Computed values

At the r²SCAN level, YMg2Pd4Sn [R-3m] shows a Sn 5p orbital occupancy per atom of 3.2 and an occupied Sn 5p band center relative to the Fermi level of -3.57 eV.

According to r2SCAN+rVV10, AlKS₄Sn [I4̄] has a S 3p orbital occupancy per atom of 4.8 and a DOS-weighted average of E − E_VBM over occupied S 3p states of -1.35 eV.

According to r2SCAN+rVV10, C₁₀H₁₇IO₅ [P2₁] has a C 2p orbital occupancy per atom of 2.7, a DOS-weighted average of E − E_VBM over occupied C 2p states of -4.96 eV, a H 1s orbital occupancy per atom of 0.7, a DOS-weighted average of E − E_VBM over occupied H 1s states of -4.89 eV, an O 2p orbital occupancy per atom of 4.5 and a DOS-weighted average of E − E_VBM over occupied O 2p states of -3.57 eV.

According to r²SCAN, V2WCr3 [Cmmm] has a V 3d orbital occupancy per atom of 3.9, an occupied V 3d band center relative to the Fermi level of -1.57 eV, a W 5d orbital occupancy per atom of 5.0, an occupied W 5d band center relative to the Fermi level of -2.65 eV, a Cr 3d orbital occupancy per atom of 5.2 and an occupied Cr 3d band center relative to the Fermi level of -1.69 eV.

At the r²SCAN level, InNaO₈Se₂ [C2/m] shows an In 5s orbital occupancy per atom of 0.5, a DOS-weighted average of E − E_VBM over occupied In 5s states of -6.03 eV, an In 5p orbital occupancy per atom of 0.7, a DOS-weighted average of E − E_VBM over occupied In 5p states of -4.64 eV, a Se 4p orbital occupancy per atom of 1.4 and a DOS-weighted average of E − E_VBM over occupied Se 4p states of -5.36 eV.

At the r²SCAN level, P₄ScZr₃ [P2/c] shows a Sc 3d orbital occupancy per atom of 1.9, an occupied Sc 3d band center relative to the Fermi level of -3.36 eV, a Zr 4d orbital occupancy per atom of 3.1, a P 3p orbital occupancy per atom of 3.9 and an occupied P 3p band center relative to the Fermi level of -3.94 eV.

According to r2SCAN+rVV10, Ba4Bi2O [I4/mmm] has a Ba 5p orbital occupancy per atom of 5.9, a DOS-weighted average of E − E_VBM over occupied Ba 5p states of -13.52 eV, a Bi 6s orbital occupancy per atom of 1.8, a DOS-weighted average of E − E_VBM over occupied Bi 6s states of -9.49 eV, a Bi 6p orbital occupancy per atom of 4.8 and a DOS-weighted average of E − E_VBM over occupied Bi 6p states of -1.01 eV.

At the r2SCAN+rVV10 level, Cs₂PaRbS₄ [P2/m] shows a Cs 5p orbital occupancy per atom of 6.0, a DOS-weighted average of E − E_VBM over occupied Cs 5p states of -8.27 eV, a Rb 4p orbital occupancy per atom of 6.0, a DOS-weighted average of E − E_VBM over occupied Rb 4p states of -9.69 eV, a Pa 6d orbital occupancy per atom of 2.7 and a Pa 5f orbital occupancy per atom of 1.7.

At the r²SCAN level, AgGa₄Sn₃Sr₂ [P4̄m2] shows an Ag 4d orbital occupancy per atom of 9.8, an occupied Ag 4d band center relative to the Fermi level of -5.09 eV, a Ga 4s orbital occupancy per atom of 1.3, an occupied Ga 4s band center relative to the Fermi level of -6.40 eV, a Ga 4p orbital occupancy per atom of 2.3 and an occupied Ga 4p band center relative to the Fermi level of -3.41 eV.

According to r2SCAN+U+rVV10, FOTi [Pmmn] has a Ti 3d orbital occupancy per atom of 2.0, a DOS-weighted average of E − E_VBM over occupied Ti 3d states of -3.28 eV, an O 2p orbital occupancy per atom of 5.0, a DOS-weighted average of E − E_VBM over occupied O 2p states of -4.86 eV, a F 2p orbital occupancy per atom of 5.6 and a DOS-weighted average of E − E_VBM over occupied F 2p states of -6.10 eV.

According to r2SCAN+rVV10, Pb(XeF2)3(PF6)2 [C2/m] has a Xe 5p orbital occupancy per atom of 4.6, a DOS-weighted average of E − E_VBM over occupied Xe 5p states of -2.09 eV, a F 2p orbital occupancy per atom of 5.5 and a DOS-weighted average of E − E_VBM over occupied F 2p states of -2.77 eV.

At the r²SCAN level, Fr₂HfO₁₂Te₃ [R3̄m] shows an O 2p orbital occupancy per atom of 5.0 and a DOS-weighted average of E − E_VBM over occupied O 2p states of -2.19 eV.

At the r²SCAN level, ScHf3Ga12 [P4mm] shows a Ga 4p orbital occupancy per atom of 2.0 and an occupied Ga 4p band center relative to the Fermi level of -4.02 eV.

At the r²SCAN level, AlGeV [P3₂12] shows a Ge 4p orbital occupancy per atom of 2.9 and an occupied Ge 4p band center relative to the Fermi level of -3.61 eV.

According to r2SCAN+rVV10, Co₃RhSe₈ [C2/m] has a Co 3d orbital occupancy per atom of 7.7, an occupied Co 3d band center relative to the Fermi level of -1.67 eV, a Rh 4d orbital occupancy per atom of 7.9, an occupied Rh 4d band center relative to the Fermi level of -2.72 eV, a Se 4p orbital occupancy per atom of 4.3 and an occupied Se 4p band center relative to the Fermi level of -3.43 eV.

At the r²SCAN level, LiPaPd2As2 [P-3m1] shows a Pa 6d orbital occupancy per atom of 3.1, a Pa 5f orbital occupancy per atom of 1.7, a DOS-weighted average of E − E_VBM over occupied Pa 5f states of -1.23 eV, a Pd 4d orbital occupancy per atom of 9.4, a DOS-weighted average of E − E_VBM over occupied Pd 4d states of -3.14 eV and an As 4s orbital occupancy per atom of 1.4.